{"compound": "K3NaPd2Te4", "space_group": "Pmm2, #25", "method": "r2SCAN", "ρ [g cm⁻³]": 4.55, "ΔE vs. competing phases [meV/atom]": 21, "atomisation energy per atom [eV/atom]": 2.99}